* Y5In3 in P63/mcm, hexagonal: r2SCAN E_hull 21 meV atom⁻¹, cohesion energy 4.01 eV per atom, total DOS at the Fermi energy 1.19 per eV per atom, band-structure Sommerfeld coefficient γ_band 22.48 mJ/(mol K²), crystal density 5.56 g/cm³
* A15 Ta3Au: r2SCAN lowest ω_opt(Γ) (< 0 if imaginary) 77.64 cm^-1, coefficient of linear expansion at room temperature averaged over the three principal axes 7.210 ppm/K, Grüneisen coefficient at a temperature of 300 K 1.992, heat capacity at constant pressure (300 K) 101.64 J/(mol K), standard entropy at 298.15 K 172.16 J/(mol K)
* Sr4Zr4O11 in P1, triclinic: r2SCAN CV at 50 K 82 J/(mol K), CV at 100 K 201 J/(mol K), CV at 200 K 334 J/(mol K), CV at 298 K 395 J/(mol K), CV at 600 K 450 J/(mol K), CV at 1000 K 466 J/(mol K)
* NiPS in P213, cubic: r2SCAN CV at 50 K 6.6 J/(mol K), CV at 100 K 28.5 J/(mol K), CV at 200 K 55.5 J/(mol K), CV at 298 K 64.8 J/(mol K), CV at 600 K 72.0 J/(mol K), CV at 1000 K 73.8 J/(mol K)